Simulation summary

NbAsP (Cm) was studied in DFT (PBEsol), where its cell volume V (24 atoms) equals 399.7 Å³.

Within DFT (PBEsol), O3-type NaCrS2 (R-3m) is found to have a cell volume V (hexagonal axes, Z = 3) of 208.5 Å³.